CsPO2F2 (Pnma) by r2SCAN meta-GGA -> elastic constant C44 6.9 GPa, elastic constant C55 5.0 GPa, elastic constant C66 8.8 GPa
TiGeSe (P4/nmm) by r2SCAN+rVV10 -> crystal density 6.53 g/cm^3, energy above the lowest-energy combination of other phases 17 meV/atom, cohesive energy (E_coh) 4.79 eV atom⁻¹, electronic density of states at the Fermi level N(EF) 0.23 per eV per atom
KCsIBr (R3m) by r2SCAN+rVV10 -> electron effective mass in the ab plane 0.38 m0, electron mass parallel to the c-axis 0.37 m0
Zr2PuBa3O9 (P-3m1) by r2SCAN+U -> average Bader volume per Ba atom 23.5 Å^3, average Bader volume per Pu atom 15.3 Å^3, average Bader volume per Zr atom 9.9 Å^3, average Bader volume per O atom 14.3 Å^3
In5Ga2P6As (R3m), Cd substituting for Ga (next to 4 P), 1 in 6 by HSE06 hybrid DFT -> calculated largest energy gap near the Fermi level 0.941 eV, calculated highest occupied to lowest unoccupied eigenvalue gap 0.000 eV
ZnAu3Sr (I4mm) by r2SCAN meta-GGA -> 400–700 nm absorption cross section per volume of a sphere in water in the small-particle limit 27 μm²/μm³, 700–1350 nm absorption cross section per volume of a sphere in water in the small-particle limit 4.7 μm²/μm³
Sc13Hf3 (Amm2) by r2SCAN meta-GGA -> total spin moment M_spin with spin–orbit coupling (SOC) 6.61 μB per formula unit
Mg3HgSe4 (P-43m), Mg on Hg's site, in the growth that favours it most by r2SCAN+rVV10 with HSE06 band edges -> E_f(q = +2, EF = E_VBM) 0.86 eV, E_f(q = 0, EF = E_VBM) -0.06 eV